Calculated properties

* rhombohedral NbSSe (R3m, no. 160): PBE+D3(BJ) volume of the conventional unit cell (hexagonal axes) 177.1 Å³, number of formula units Z 3
* triclinic MgZn₂CdSSeTe₂ (P1, no. 1): HSE06 hybrid DFT cell volume V (16 atoms) 436.4 Å³
* InGa2Al2P5 (R3m): DFT (PBEsol) volume of the unit cell (hexagonal axes) 637.8 Å³, number of formula units Z 3
* monoclinic BST50 (BaSrTi₂O₆) (Pm, no. 6): MACE-MPA-0 (machine-learned potential) cell volume (10 atoms) 128.9 Å³
* trigonal Cu₂TeF₆ (P3̄1m, no. 162): r2SCAN meta-GGA volume of the conventional unit cell (Z = 1) 120.8 Å³
* triclinic NaTbCl₄ (P1̄, no. 2): vdW-DF-cx unit cell volume (Z = 2) 297.6 Å³
* orthorhombic Na₂PtAs₂ (Cmcm, no. 63): r²SCAN+rVV10 volume of the unit cell 438.6 Å³, number of atoms in the cell 20, volume per atom 21.93 Å³
* tetragonal magnesium germanium phosphide (MgGeP₂) (P4̄m2, no. 115): r2SCAN meta-GGA unit cell volume 87.84 Å³, number of atoms in the cell 4
* rhombohedral Ag₃TaSSe₃ (R3m, no. 160): rev-vdW-DF2 unit cell volume (hexagonal axes, 24 atoms) 708.0 Å³
* rhombohedral CsTi₂Se₃S (R3̄m, no. 166): DFT (PBE) unit-cell volume (hexagonal axes) 1196 Å³, number of atoms in the cell 42
* rhombohedral Rh₅Pb (R32, no. 155): AM05 unit-cell volume (hexagonal axes, Z = 3) 265.0 Å³
* CoNiAg2 (P-6m2): MACE-MPA-0 (machine-learned potential) volume of the conventional unit cell 117.2 Å³, number of formula units Z 2, volume per atom 14.65 Å³
* MgYAu2 (P4/mmm): r²SCAN+SOC unit cell volume (4 atoms) 80.87 Å³, volume per atom 20.22 Å³
* orthorhombic WNb₂Mo₃ (Cmmm, no. 65): HSEsol unit cell volume (12 atoms) 190.4 Å³
* Nb3SbO8F4 (Pmm2): r2SCAN meta-GGA conventional cell volume (Z = 1) 241.9 Å³
* SrGa2Bi (P4/mmm): DFT (PBEsol) cell volume 101.0 Å³, number of atoms in the cell 4, volume per atom 25.24 Å³